We ran PET-OMAD-S (machine-learned potential) on Y2Pt2Cd (No. 12) and found that its maximum phonon frequency at Γ (simulation cell) is 199.2 cm⁻¹.